Calculated properties

1. Zn2Sn2Ge2P2BiAs (No. 1), 1 + 1 superlattice: HISS volume per atom 23.1 Å^3/atom
2. ordered Ba0.5Sr0.5PtGa (No. 164): r²SCAN interband contribution to ε2 at 0.5 eV 72, interband contribution to ε2 at 0.75 eV 38, interband contribution to ε2 at 1 eV 15, interband contribution to ε2 at 1.25 eV 9.2, interband contribution to ε2 at 1.5 eV 13, interband contribution to ε2 at 2 eV 11
3. 2H-CuScO2 (P63/mmc), (21-30) surface, ending in CuO2 over 2 Sc, from the bulk band edges: HSE06 VBM depth below vacuum 5.13 eV
4. RbCu2(SO4)2(OH)·H2O (No. 8): r²SCAN+U enthalpy of formation -1.43 eV per atom
5. CsCuO (No. 63), at 300 K: r²SCAN+rVV10 frequency ω at which the normalized cumulative κL reaches 50% 37 1/cm, frequency ω at which the normalized cumulative κL reaches 90% 219 1/cm
6. CuAt (F-43m): HSE06+D3 enthalpy of formation -0.07 eV per atom
7. TiCr2AlC2 (P63/mmc): rVV10 (remark: doubtful: it includes the strain energy of another functional's geometry) enthalpy of formation -0.37 eV per atom
8. defect stannite CdIn2Te4: r²SCAN + spin-orbit coupling ΔSO 0.79 eV, magnitude of the valence-band spin splitting 0.00 meV, valence-band spin-splitting constant 0.12 eV Å, SOC-induced conduction-band spin splitting 0.00 meV, conduction-band spin-splitting constant α 0.22 eV Å
9. perovskite LaLuO3: r²SCAN Fröhlich α (electrons) 5.14, stabilisation energy of the electron polaron 327 meV, valence-band Fröhlich constant 3.96, binding energy of the hole polaron 246 meV, average ħω_LO 59 meV
10. Ga5Al (No. 11): r²SCAN worst-axis resistivity scaling figure of merit ρ0 × λ 9.91 ×10⁻¹⁶ Ω m²
11. V7Au (No. 200): r²SCAN mean Bader charge on vanadium atoms 0.30 e, mean Bader charge on gold atoms -2.07 e
12. Sr2EuTl3 (No. 123): r²SCAN volume per atom 32.7 Å^3/atom